DFT results

Q: What does r²SCAN give for the (010) facet of Ag2SiSeTe2 [Cmc2_1] (d_slab = 3.7 Å)?
A: The surface ionization energy is 5.4 eV.

Task: estimate the r²SCAN result for HfZn4 [Imma].
Answer: reflectance (450 nm) 51 %, reflectance (550 nm) 57 %, reflectance (633 nm) 58 % and reflectance (650 nm) 59 %

Task: estimate the r2SCAN + SOC result for holes in Sr5P3F [P63/mcm].
Answer: Seebeck coefficient at 300 K (doping 1e+18 per cm³) 328 μV/K, Seebeck coefficient at 300 K (doping 1e+19 per cm³) 149 μV/K and Seebeck coefficient at 300 K (doping 1e+20 per cm³) 44 μV/K

Task: estimate the TASK result for YZn3P3 [P63/mmc].
Answer: calculated excess of the least direct gap over the band gap in TASK 1.12 eV

Q: What does r2SCAN+rVV10 give for Cs3I2Cl [P-3m1]?
A: The field gradient Vzz (I) is 1.91 ×10²¹ V/m², the field gradient's asymmetry (I) is 0.00, the quadrupole coupling size (I) is 31.8 MHz, the highest NQR line (I) is 9.55 MHz, the field gradient Vzz (Cl) is -0.72 ×10²¹ V/m² and the field gradient's asymmetry (Cl) is 0.00.

Q: What does revM11 give for Ca2MgAsSb [Cmc2_1] (at 2 GPa)?
A: The calculated band gap is 6.0 eV.

Task: estimate the r2SCAN+rVV10 result for H2TeO4 [P2_1/c].
Answer: volume 9 Å³ per atom

Task: estimate the r2SCAN+rVV10 with dielectric-dependent hybrid r2SCAN band edges result for cubic CuBr(110) on a cubic GaP(110) substrate (remark: not checked against measurements).
Answer: valence offset (film less substrate) -0.37 eV and conduction offset (film less substrate) 0.00 eV